PBEsol gives BiAlO4 [Cmmm] a Hill shear modulus of 90.63 GPa, an E_Hill of 233.2 GPa, a ν (Hill average) of 0.286, a longitudinal wave velocity of the polycrystalline aggregate of 6.410 km/s, a S-wave velocity of the polycrystalline material of 3.507 km/s and a Debye characteristic temperature from elastic data of 519.4 K.